DFT results

tetragonal GaRuSbO₆ in P4₂nm by r2SCAN meta-GGA => average on-site force constant of Ga 251 N/m, average on-site force constant of Ru 564 N/m, average on-site force constant of Sb 523 N/m, average on-site force constant of O 257 N/m